Calculated properties

| compound | symmetry | method | average altermagnetic spin splitting [eV] | energy gain of the most stable altermagnetic configuration over the lowest non-altermagnetic one [meV per magnetic atom] |
|---|---|---|---|---|
| CuO (cupric oxide) | Cccm | r²SCAN+U | 0.197 | 6.3 |